Calculated properties

With r2SCAN + spin-orbit coupling, we obtain for electrons in SrCaZnSb2 (space group Cmc21) (remark: The undoped crystal's own electrons and holes change the coefficient by 10 μV/K or more up to 10¹⁹ per cm³ at 600 K and up to 10¹⁹ at 900 K, and the second set's often at heavier doping and lower temperature too. Those values hang on the gap, and on giving electrons and holes the same relaxation time. r2SCAN usually makes a gap too narrow. HSE06 gives these bands a gap of 0.42 eV) a thermoelectric power at 600 K and a carrier density of 1e+18 cm⁻³ of -154 uV/K, a thermoelectric power at 600 K and a carrier density of 1e+19 cm⁻³ of -266 uV/K and a thermoelectric power at 600 K and a carrier density of 1e+20 cm⁻³ of -111 uV/K.
Calculations on orthorhombic Ba₄SeS₂Te (space group Pmmm, orthorhombic) with DFT-HSE06 yield a minimum optical phonon frequency ω_min at the Γ point (imaginary modes negative) of 39.82 cm^-1.
With DFT-r2SCAN, we obtain for monoclinic tristrontium magnesium disilicate (space group C2/c, monoclinic) a ρ_calc of 4.37 g/cm^3, an energy above the convex hull of competing phases of -7 meV atom⁻¹ and a cohesive energy per atom of 6.06 eV atom⁻¹.
Calculations on orthorhombic CrU₂N₃ (space group Immm, orthorhombic) with DFT-r2SCAN yield a largest local spin moment inside an integration sphere of 1.91 μ_B.
Calculations on orthorhombic MgCo₆As₂P₂ (space group Amm2, orthorhombic) with DFT-r2SCAN yield a magnetic moment of 0.22 Bohr magnetons per atom.
Calculations on monoclinic ZrV₂F₈ (space group C2/m, monoclinic) with r2SCAN+U yield an average Bader volume of Zr of 9.9 Å^3, an average Bader volume of V of 10.6 Å^3 and an average Bader volume of F of 14.3 Å^3.
With r2SCAN+rVV10, we obtain for LT-zirconium molybdate an E_f of -2.52 eV atom⁻¹.
Calculations on cubic Zn₇Sn (space group Fm3̄m, cubic) with SCAN (remark: doubtful: it includes the strain energy of another functional's geometry) yield an E_f of 0.17 eV atom⁻¹.